Simulation summary

DFT (r2SCAN) predicts that filled skutterudite PrRu4Sb12 has an electrons per atom (filled shells, Pr 5d) of 2.1, a band centre from the Fermi level (filled shells, Pr 5d) of -2.62 eV, an electrons per atom (filled shells, Ru 4d) of 7.6, a band centre from the Fermi level (filled shells, Ru 4d) of -1.89 eV, an electrons per atom (filled shells, Sb 5s) of 1.6 and a band centre from the Fermi level (filled shells, Sb 5s) of -9.08 eV.

DFT (PBEsol) predicts that GaNSc2Y in P4/mmm has a density of states within about 0.2 eV of the Fermi level of 0.426 states/eV per atom, a shear modulus (Hill average) of 82.81 GPa, a Young's modulus (Hill average) of 198.7 GPa, an elastic constant C11 of 232.7 GPa, an elastic constant C12 of 61.03 GPa and an elastic constant C13 of 39.86 GPa.

HSE06, corrected for spin-orbit coupling gives CdI2-type I2Mg in P-3m1 a computed least direct gap of 4.43 eV.

PBEsol+DMFT at 600 K with a fixed double counting, paramagnetic, with an assumed rate for phonons predicts that Gd2Mn2C3 in C2/m (double counting: fixed, bands: pbesol, kelvin: 600) (remark: with mostly assumed scattering) has a paramagnet's resistivity at 600 K by DMFT of 114 μΩ cm and a paramagnet's Seebeck coefficient at 600 K by DMFT of -6 μV/K.

DFT (r2SCAN) gives Al3Au4Ca2Cu in P-4m2 a states at the Fermi level per eV per atom of its element (Ca 3d) of 0.44, a states at the Fermi level per eV per atom of its element (Cu 3d) of 0.11, a states at the Fermi level per eV per atom of its element (Au 5d) of 0.096 and a states at the Fermi level per eV per atom of its element (Al 3p) of 0.66.

DFT (PBEsol) gives HfN4RuTiZr in P2/m (superlattice with 1/1 periodicity) a density of states within about 0.4 eV of the Fermi level of 0.593 states/eV per atom.

hybrid DFT (HSE06) gives Ag vacancy in Ag2CdGeTeSe3 in Cm a transition level above valence band (0/-1) of 0.03 eV and a transition level below conduction band (0/-1) of 0.66 eV.

DFT (r2SCAN) gives Mo2Pd5Pt5 in C2/m a reflectance (450 nm) of 70 %, a reflectance (550 nm) of 71 %, a reflectance (633 nm) of 71 % and a reflectance (650 nm) of 71 %.

r2SCAN+rVV10 gives Ba2CdS3 in Pnma a gap slope with pressure of -28.0 meV/GPa, a computed gap slope with log volume of 1.32 eV, a computed least direct gap slope with log volume of 1.32 eV and a hydrostatic bulk modulus of 47.2 GPa.

DFT (r2SCAN) gives the (110) surface of Ga4Al5 in Cmmm (ending in Ga over Al and, on the other side, ending in GaAl2 over GaAl2) a mean surface energy of 0.62 J/m² and a mean tensile surface stress averaged over directions of 1.2 N/m.

r2SCAN+rVV10 predicts that CuO in Cmce (constrained to the SnO lattice) has a magnetic moment of 0.50 μB per atom.

r2SCAN+rVV10 gives P6_3/m Nb3S4(10-10) covered by I4/mcm V5Si3(101) a work of separation of 2.43 J/m², a shortest distance across of 2.25 Å and a contact potential of 0.73 eV.